Within EAM (force field), intermetallic MoW6Al [R-3m] is found to have an elastic stiffness constant C44 of 113.1 GPa, a νH of 0.298, a longitudinal wave speed cL in a polycrystal of 5.122 km s⁻¹, a S-wave velocity of the polycrystalline material of 2.745 km s⁻¹ and a Debye temperature from elastic wave velocities of 360.2 K.